Crystal & Space group & Theory & Result \\
\hline
Nb$_{2}$PdS$_{4}$ & C2/m & LDA & volume of the unit cell 232.7 Å³; number of formula units Z 2 \\
Ca$_{2}$Pd$_{3}$AgGa$_{4}$ & P-4m2 & PBEsol & cell volume V 187.0 Å³; number of atoms in the cell 10 \\
y-Y$_{2}$Si$_{2}$O$_{7}$ & - & r2SCAN+rVV10 & unit cell volume (Z = 2) 279.8 Å³ \\
Ag2Ga2SSe3 & P3m1 & PBE+D3(BJ) & conventional cell volume 197.6 Å³; number of formula units Z 1 \\
Mg$_{6}$AuCu & P4/mmm & PET-OMat-S (machine-learned potential) & conventional cell volume 152.5 Å³; number of atoms in the cell 8 \\
GdPt2Cd5 & Amm2 & r2SCAN & volume of the unit cell (16 atoms) 340.8 Å³ \\
PbSn$_{3}$O$_{8}$ & Immm & r2SCAN+rVV10 & unit cell volume (24 atoms) 298.8 Å³ \\
Zr6Ti12TaSbO40 & P2 & r2SCAN & volume of the conventional unit cell (60 atoms) 646.2 Å³; volume per atom 10.77 Å³ \\
Li$_{2}$TlAsS$_{4}$ & I-42m & PBEsol & unit cell volume 346.7 Å³; number of formula units Z 2 \\
Zn$_{6}$SeS$_{2}$Te$_{3}$ & P31m & PBE & cell volume V (12 atoms) 303.5 Å³; volume per atom 25.29 Å³ \\
PbSO & P213 & SevenNet-0 (machine-learned potential) & cell volume V 222.4 Å³; number of formula units Z 4 \\
GaP & - & GFN1-xTB (tight binding) & conventional cell volume 180.2 Å³; number of atoms in the cell 8; volume per atom 22.52 Å³ \\